Crystal & Space group & Case & Functional & Adsorption energy of S in the RPA [eV] \\
\hline
tetragonal BeGeSb2 & I-42d, No. 122 & (110) facet, sites: 1 & the study of adsorption in the RPA (on RPBE's orbitals and r2SCAN's structures) & -0.65 \\